Computed values

PET-OMat-S (machine-learned potential) run on TaIr₅ (C2/m), constrained to the TaPt₅ lattice finished: shear modulus (Hill average) = 145.1 GPa, Young's modulus (Hill average) = 364.4 GPa, Poisson's ratio (Hill average) = 0.256, longitudinal speed of sound in a polycrystal = 4.701 km/s, transverse speed of sound in a polycrystal = 2.694 km/s, elastic Debye temperature = 355.0 K
r²SCAN+U run on Cs₂Pu₂F₇ (Cmmm) finished: field gradient Vzz (Cs) = 13.1 ×10²¹ V/m², field gradient's asymmetry (Cs) = 0.88, quadrupole coupling size (Cs) = 1.09 MHz, highest NQR line (Cs) = 0.214 MHz
r²SCAN shifted to the HSE06 gap run on BaSnTeO₆ (P312) finished: refractive index at 589 nm (across c) = 1.82, refractive index at 589 nm (along c) = 1.79
r²SCAN+rVV10 run on ordered K₀.₂₅Li₀.₇₅CaCl₃ (Im3̄) finished: nearest neighbours (Li–Cl) = 2.50 Å, nearest neighbours (Ca–Cl) = 2.71 Å, nearest neighbours (K–Cl) = 3.58 Å
HSE06 + spin-orbit coupling run on NASICON-type SrZr₄(PO₄)₆, p-type carriers (remark: The holes are so heavy that they may hop rather than move in bands, which the calculation assumes) finished: Seebeck coefficient at 300 K (doping 1e+18 per cm³) = 773 μV/K, Seebeck coefficient at 300 K (doping 1e+19 per cm³) = 575 μV/K, Seebeck coefficient at 300 K (doping 1e+20 per cm³) = 376 μV/K, Seebeck coefficient at 300 K (doping 1e+21 per cm³) = 176 μV/K
r²SCAN with HSE06 band edges run on 4H-SiC (P6₃mc), substitutional antimony impurity at the carbon site (Sb_C), Wyckoff position 2b at (1/3, 2/3, 0.44) (remark: further charges may be stable) finished: transition level above valence band (+1/0) = 3.04 eV, transition level below conduction band (+1/0) = 0.11 eV
r2SCAN run on LiInAs₂O₇ (C2) finished: electrons per atom (filled shells, As 4p) = 1.2, band centre from the valence band top (filled shells, As 4p) = -4.44 eV, electrons per atom (filled shells, O 2p) = 5.0, band centre from the valence band top (filled shells, O 2p) = -2.03 eV
r2SCAN run on La₃Ir₂Si₃ (Cmcm) finished: mean Bader basin volume (La) = 22.8 Å³, mean Bader basin volume (Ir) = 25.7 Å³, mean Bader basin volume (Si) = 19.9 Å³
r2SCAN run on LaCu₄Si₂ (Cmmm) finished: states at the Fermi level per eV per atom of its element (La 5d) = 0.49, states at the Fermi level per eV per atom of its element (La 4f) = 0.078, states at the Fermi level per eV per atom of its element (Cu 3d) = 0.091, states at the Fermi level per eV per atom of its element (Si 3p) = 0.28
PBEsol run on AlScGe₂O₇ (C2) finished: formation energy = -2.44 eV per atom
HSE06 run on PbCd₃S₄ (Cc) finished: density = 5.200 g/cm³, mean distance to the nearest neighbour = 2.559 Å, lattice constant a = 8.307 Å, lattice constant b = 14.57 Å, lattice constant c = 8.270 Å, β of the conventional cell = 120.9 °
r²SCAN+rVV10 run on AlOCl (Pmmn) finished: hole mass (along b) = 0.87 m_e, hole mass (along a) = 3.0 m_e, hole mass (along c) = 14 m_e
r²SCAN shifted to the HSE06 gap run on Sr3Mn2Cu2As4 (P-3m1) finished: refractive index at long wavelengths = 3.19, electronic permittivity = 10.2, refractive index at 589 nm = 3.97, birefringence at long wavelengths = 0.247, birefringence at 589 nm = 0.156, onset of direct absorption at 1 per μm = 1.30 eV
r2SCAN run on BaMgPd₂In₂ (P3̄m1) (remark: without LO-TO splitting) finished: highest zone-center phonon = 211 cm⁻¹
r2SCAN run on Rh₃Zn₂As (P3̄m1) finished: density = 10.44 g/cm³, mean distance to the nearest neighbour = 2.569 Å, lattice constant a = 4.258 Å, lattice constant c = 5.212 Å, mean distance from the As site to its 8 nearest neighbours = 2.586 Å
r²SCAN+rVV10 run on Tm6FeSb2 (P-62m), (10-10) surface, ending in Tm over Sb finished: work function = 3.24 eV